[r²SCAN+rVV10 with HSE06 band edges] La3CuSiSe7 (space group P63), Cu vacancy (remark: further charges may be stable): acceptor ionization energy (−/0) = 0.28 eV, charge-state transition level (−/0) under the CBM = 2.00 eV
[HSE06 hybrid DFT] LaBi₃Te₆ (space group P2₁/m, #11), point defect Teᵢ: charge-state transition level (0/2+) referenced to the VBM = 0.33 eV, charge-state transition level (0/2+) under the CBM = 0.80 eV